Formula; Symmetry; System; Method; Mean atomic volume [Å³ per atom]
tetragonal silicon ditelluride (SiTe2); I-42d; -; r²SCAN; 34.6
HfSnSe4; P-3m1; -1% biaxial strain in the (0001) plane; r2SCAN+rVV10; 25.5
tetragonal Y2Au4ZnSi3; P-4m2; -; r²SCAN; 18.6
monoclinic H4CrO2Cl2; C2/m; magnetic configuration: parallel; PBEsol; 12.7